formula & symmetry & method & result \\
\hline
Ag6AtCl5 & C2/m & r2SCAN shifted to the HSE06 gap+SOC & calculated onset above band gap 0.64 eV; onset of direct absorption at 10 per μm 3.87 eV; direct absorption at 589 nm 0.82 per μm; efficiency of an ideal solar cell 0.5 μm thick by direct absorption 14.5 % \\
K$_4$SnTe$_2$Se$_2$ & Pnma & r2SCAN+rVV10 & rms displacement along one axis at 0 K (K) 0.071 Å; rms displacement along one axis at 0 K (Sn) 0.042 Å; rms displacement along one axis at 0 K (Te) 0.049 Å; rms displacement along one axis at 0 K (Se) 0.052 Å \\